crystal & symmetry & theory & remark & result \\
\hline
InAl$_3$P$_2$As$_2$ & Pmm2, no. 25 & DFT-PBEsol & - & cell volume 182.2 Å³; number of formula units Z 1 \\
InNaO & P4222 & MACE-MPA-0 (machine-learned potential) & - & cell volume (Z = 4) 265.1 Å³; volume per atom 22.09 Å³ \\
AuAlO$_2$ & R3m, no. 160 & MACE-MPA-0 (machine-learned potential) & doubtful: it relaxed to a cell whose proportions differ from the given one's by over 8% & cell volume (hexagonal axes) 163.0 Å³; number of formula units Z 3 \\
fluorite-type MgH$_2$ & - & PET-OMAD-S (machine-learned potential) & - & cell volume (12 atoms) 105.2 Å³; volume per atom 8.764 Å³ \\
Sc$_3$Mn$_4$Fe$_{14}$In$_4$Sn$_{14}$ & Amm2, no. 38 & DFT (r2SCAN) & - & cell volume 1359 Å³; number of formula units Z 2 \\
In$_2$HfSiO$_7$ & Cm, no. 8 & PET-OMAD-S (machine-learned potential) & - & cell volume 297.3 Å³; number of formula units Z 2 \\
zinc-blende ZnS & - & hybrid DFT (HSE06) & - & cell volume (Z = 4) 159.7 Å³ \\
HfTa$_3$O$_8$ & P4/mmm, no. 123 & MACE-MPA-0 (machine-learned potential) & - & cell volume (Z = 1) 126.7 Å³ \\
HfPtSi & Pnma & AM05 & - & cell volume 189.3 Å³; number of formula units Z 4; volume per atom 15.77 Å³ \\
RuSeTe & P213 & PET-MAD-S 1.6 (machine-learned potential) & - & cell volume (Z = 4) 241.7 Å³; volume per atom 20.14 Å³ \\
Sc$_4$RuAl & F$\bar{4}$3m, no. 216 & DFT (r2SCAN) & - & cell volume 1984 Å³; number of atoms in the cell 96; volume per atom 20.67 Å³ \\
NiW$_3$B$_4$ & Cm, no. 8 & hybrid DFT (HSE06) & - & cell volume 158.8 Å³; number of atoms in the cell 16 \\